amorphous Si57Al43 oxynitride with 37% N; DFT (r2SCAN) (remark: a learned potential made the glass); εs 7.366
La4Zr3O12 [P1], point defect V_Zr, site at 0.84 0.7 0.46, multiplicity 1, Wyckoff letter a; r²SCAN with HSE06 band edges; no. of unpaired e⁻ (charge -2) 0.00; no. of unpaired e⁻ (charge -4) 0.00